First-principles data

Ir3LaTi2 (P4/mmm, No. 123) | r2SCAN meta-GGA | unit cell volume 103.0 Å³ | number of atoms in the cell 6 | volume per atom 17.17 Å³
C54-titanium disilicide | r2SCAN meta-GGA | unit cell volume 335.2 Å³ | number of formula units Z 8 | volume per atom 13.97 Å³
GaInTi2Zn2 (P-6m2, No. 187) | r2SCAN meta-GGA | cell volume V 98.05 Å³ | number of formula units Z 1
GaSeTeTl (Fmmm, No. 69) | PET-OMAD-S (machine-learned potential) | cell volume (32 atoms) 883.0 Å³